Computed values

With GFN1-xTB (tight binding), we obtain for NbSe2 (P63/mmc) a volume of the unit cell (Z = 4) of 208.1 Å³ and a volume per atom of 17.34 Å³.
With PBE+SOC, we obtain for LaPb3 (Pm-3m) a cell volume V of 123.5 Å³ and a number of atoms in the cell of 4.
With PBEsol, we obtain for Zr3TiSe8 (Pmm2) a unit cell volume (12 atoms) of 307.9 Å³.
Calculations on InAu3Sb (Pmmn) with PET-OMAD-S (machine-learned potential) yield a volume of the conventional unit cell (Z = 2) of 206.4 Å³.
With vdW-DF, we obtain for AlBr2I (C2/m) a unit-cell volume (Z = 4) of 523.7 Å³.
Calculations on SiP (I4/m) with r2SCAN yield a unit cell volume (32 atoms) of 680.0 Å³.
With r2SCAN, we obtain for CaRh3 (C2/m) a conventional cell volume (Z = 6) of 413.0 Å³.
With r2SCAN, we obtain for CoB (Pnma) a unit-cell volume of 60.48 Å³ and a number of atoms in the cell of 8.
Calculations on Bi4Te3 (R-3m) with rev-vdW-DF2 yield a unit cell volume (hexagonal axes) of 1471 Å³ and a number of formula units Z of 6.
Calculations on Pd4In3Sn2Sb (P3m1) with r2SCAN yield a volume of the conventional unit cell of 213.7 Å³ and a number of formula units Z of 1.
With r2SCAN, we obtain for TaRhPt (P63/mmc) a unit-cell volume (6 atoms) of 93.19 Å³ and a volume per atom of 15.53 Å³.
Calculations on Ru2CoIrSi8 (R-3m) with SevenNet-0 (machine-learned potential) yield a cell volume V (hexagonal axes) of 522.8 Å³ and a number of atoms in the cell of 36.